Simulation summary

* MgO3(O2) (Pmm2): r²SCAN magnetic moment 0.00 μB/formula unit
* La4O4N (R-3m): r2SCAN+rVV10 magnetic moment 0.00 μB/formula unit
* Zr2Ti3Cr (R-3m): GGA-PBEsol (remark: another spin order may be lower) magnetic moment 1.16 μB/formula unit
* Al2SiO4F2 (Fdd2): r²SCAN magnetic moment 0.00 μB/formula unit
* Be7H12F2 (P32): r²SCAN magnetic moment 0.00 μB/formula unit
* B4AsP3 (Pmn21): HSE06 magnetic moment 0.00 μB/formula unit
* SrCuSF (P4/nmm): HSE06 magnetic moment 0.00 μB/formula unit
* CaZn3S4 (P63/mmc): r²SCAN magnetic moment 0.00 μB/formula unit
* TiMnFe2 (P4/mmm): GGA-PBEsol magnetic moment 3.24 μB/formula unit
* rock-salt CrN: HSE03 (remark: not the ground state) magnetic moment 2.96 μB/formula unit
* Fe3AuN (Pm-3m): GGA-PBE magnetic moment 7.41 μB/formula unit
* RbReF6 (R-3m): r²SCAN magnetic moment 2.0 μB/formula unit
* Fe4Co3Ni (Im-3m): r²SCAN magnetic moment 18.31 μB/formula unit
* Ba5V5O14 (P-3m1): r2SCAN+U (remark: the magnetic order is undecided) magnetic moment 7.00 μB/formula unit
* Ba3AgO4F (C2/m): r2SCAN+rVV10 magnetic moment 0.00 μB/formula unit
* CuInAl4S8 (R3m): r2SCAN+rVV10 magnetic moment 0.00 μB/formula unit
* Ti2MnPd2CoAl2 (P-4m2): GGA-PBEsol (remark: doubtful) magnetic moment 0.34 μB/formula unit
* CaIr4Zn2Ge2 (I4mm): r²SCAN magnetic moment 0.00 μB/formula unit
* Mg3Au (Pnma): r²SCAN magnetic moment 0.00 μB/formula unit
* Mn6FeIr3Ga2 (I-4m2): r²SCAN magnetic moment 2.82 μB/formula unit
* α-NaN3: r²SCAN magnetic moment 0.00 μB/formula unit
* Ti8C5 (R-3m): r²SCAN magnetic moment 0.00 μB/formula unit
* Ti4Co2AgIn4 (P2/m): r²SCAN magnetic moment 0.00 μB/formula unit
* Li2Mo3Te4 (P-1): r²SCAN magnetic moment 0.00 μB/formula unit